{"compound": "CuBSeS", "space_group": "Cc", "system": "conduction-band electrons", "method": "PBEsol on HSE06 bands+SOC", "total density-of-states effective mass at 300 K [m0]": 0.42, "300 K effective density of states of the band [×10¹⁹ per cm³]": 0.68, "calculated Seebeck coefficient S at 300 K and 1 × 10¹⁸ cm⁻³ [uV/K]": -340, "calculated maximum power factor S²σ at T = 300 K [μW/(cm K²)]": 24, "ion-clamped dielectric constant": 7.90, "total dielectric constant (electronic + ionic)": 9.0}
{"compound": "wurtzite MgSe", "system": "conduction-band electrons", "method": "PBEsol on HSE06 bands", "total density-of-states effective mass at 300 K [m0]": 0.21, "300 K effective density of states of the band [×10¹⁹ per cm³]": 0.24, "calculated Seebeck coefficient S at 300 K and 1 × 10¹⁸ cm⁻³ [uV/K]": -250, "calculated maximum power factor S²σ at T = 300 K [μW/(cm K²)]": 3.5, "ion-clamped dielectric constant": 4.20, "total dielectric constant (electronic + ionic)": 6.8}
{"compound": "InCd₂AgS₄", "space_group": "I4̄2m", "system": "conduction-band electrons", "method": "PBEsol on HSE06 bands", "total density-of-states effective mass at 300 K [m0]": 0.17, "300 K effective density of states of the band [×10¹⁹ per cm³]": 0.17, "calculated Seebeck coefficient S at 300 K and 1 × 10¹⁸ cm⁻³ [uV/K]": -230, "calculated maximum power factor S²σ at T = 300 K [μW/(cm K²)]": 5.0, "ion-clamped dielectric constant": 5.80, "total dielectric constant (electronic + ionic)": 9.2}